First-principles data

Task: estimate the r2SCAN result for Na2HgF6 (Pnnm).
Answer: μ_0M_s 0.16 T

Task: estimate the r²SCAN+U result for ZnNiCoF6 (P-31c).
Answer: μ_0M_s 0.12 T

Q: What does r2SCAN give for Sc6PtSb2 (P-62m)?
A: The μ_0M_s is 0.24 T and the spin polarization at E_F is 37 %.

Q: What does r2SCAN give for Li2USe3 (C2/m)?
A: The μ_0M_s is 0.17 T and the spin polarization at E_F is 100 %.

Q: What does r2SCAN give for Ti3Ni3Pt2 (Pmmm)?
A: The μ_0M_s is 0.19 T and the spin polarization at E_F is 1 %.

Q: What does r²SCAN+U+rVV10 give for Rb2MnBr5 (I4mm)?
A: The μ_0M_s is 0.17 T.